Computed values

Q: What does r2SCAN meta-GGA give for the barium cobalt niobium oxide Ba4CoNbO8 (Cmmm, no. 65)?
A: The conventional cell volume (28 atoms) is 443.5 Å³.